Computed values

When AlGa2As2P (P3m1) is calculated with GAM, the hole mass (harmonic mean over directions) is 0.180 m_e, the shear modulus (Hill average) is 44.65 GPa, the Young's modulus (Hill average) is 108.4 GPa, the elastic constant C11 is 129.3 GPa and the elastic constant C12 is 37.70 GPa.

When Co6FeMnB4 (Amm2) is calculated with r²SCAN, the formation energy is -0.26 eV per atom.

When TaLi2RbSe4 (Ama2) is calculated with r2SCAN+rVV10, the distance to the next valence band is 0.49 eV.

When 66.7SiO2·20K2O·13.3P2O5 glass is calculated with r2SCAN+rVV10 (remark: a learned potential made the glass), the mean Born charge (K) is 1.18 e, the mean Born charge (O) is -1.54 e, the mean Born charge (P) is 3.22 e and the mean Born charge (Si) is 3.08 e.

We ran WC on TaHf2B6 (P6/mmm) and found that its volume is 9.5 Å³ per atom.

We ran GGA-PBEsol on a neutral Hg vacancy (site 3 of 3) in Cd2Hg3STe4 (Cm) (30-atom cell, from the pure elements) and found that its formation energy is 1.46 eV.

We ran r2SCAN+rVV10 on KN2SO2F5 (P2_1/m) and found that its hole density of states mass is 17 m_e, its effective density of valence states at 300 K is 1.8e+21 per cm³ and its distance to the next valence band is 0.00 eV.

We ran GGA-PBEsol on Pb6STe5 (C2/m) ((010)-plane biaxial strain: -1%) and found that its volume is 31.4 Å³ per atom.

When La5Pd6In11 (Cmmm) is calculated with r²SCAN, the calculated band gap is 0.00 eV.

When Al2Rh13 (P-1) is calculated with r²SCAN, the calculated band gap is 0.00 eV.

When the point defect Na_Ba in CaBa2S3 (P-3m1) (1 of 8 replaced) is calculated with DD-RSH-CAM (remark: doubtful: the k-mesh, or the interpolation on it, may be too coarse), the calculated widest gap near the Fermi level is 3.364 eV, the calculated gap between filled and empty levels is 0.000 eV, the net spin moment of the cell is 0.500 μB and the largest spin moment on one atom is 0.038 μB.

When Ba4Sb2O9 (P6_3/mmc) is calculated with r²SCAN, the mean electron effective mass is 0.43 electron masses.

When GaPtRhMn (F-43m) is calculated with r2SCAN-L, the formation energy is -0.57 eV per atom.

When InAu12Cu3 (P4/mmm) is calculated with r²SCAN, the plasma frequency is 6.92 eV, the rms Fermi velocity is 10.3 ×10⁵ m/s, the resistivity times mean free path is 10.9 ×10⁻¹⁶ Ω m², the lowest plasma frequency is 6.70 eV, the highest plasma frequency is 7.02 eV and the resistivity times mean free path along best axis is 10.6 ×10⁻¹⁶ Ω m².

We ran r²SCAN on Pd2ScCa2 (P4/mbm) and found that its formation energy is -0.59 eV per atom.

When Zn2Si2As3P (C2) is calculated with r2SCAN with spin–orbit coupling, the undoped conductivity over relaxation time (best conducting, 900 K) is 0.0017 ×10¹⁸ per Ω m s, the undoped conductivity over relaxation time (second, 900 K) is 0.0016 ×10¹⁸ per Ω m s and the undoped conductivity over relaxation time (third, 900 K) is 0.0015 ×10¹⁸ per Ω m s.

We ran r²SCAN on ZnPt2Sc2 (P4/mbm) and found that its permittivity at 633 nm (ε1) is -3.9 and its permittivity at 633 nm (ε2) is 17.

We ran r²SCAN on In4La3Ge (I4/mcm) and found that its colour CIELAB (L*) is 76, its colour CIELAB (a*) is -1, its colour CIELAB (b*) is -1 and its colour CIELAB (C*) is 1.

We ran r²SCAN on Zr2WSi2 (P4/mbm) and found that its mean Bader charge (Zr) is 1.47 e, its mean Bader charge (W) is -0.39 e and its mean Bader charge (Si) is -1.28 e.

When Al5As3S3 (Pmm2) is calculated with r²SCAN, the mean electron effective mass is 0.39 electron masses.

When BaBi2O4 (R-3m) is calculated with r2SCAN and r2SCAN+rVV10, the static dielectric constant is 11.6.

When In4Ba5Te4Se7 (Imm2) is calculated with r2SCAN+rVV10, the mean electron effective mass is 0.24 electron masses.

We ran PET-OMat-S+D3(BJ) (machine-learned potential) on NS (P21/c) (at 1.5 GPa) (remark: without LO-TO splitting) and found that its highest zone-center phonon frequency is 969 cm⁻¹.

We ran r²SCAN on RuSnSe (P2_1/c) and found that its plasma frequency is 2.55 eV, its rms Fermi velocity is 2.70 ×10⁵ m/s, its resistivity times mean free path is 22.8 ×10⁻¹⁶ Ω m², its lowest plasma frequency is 2.11 eV, its highest plasma frequency is 2.82 eV and its resistivity times mean free path along best axis is 19.1 ×10⁻¹⁶ Ω m².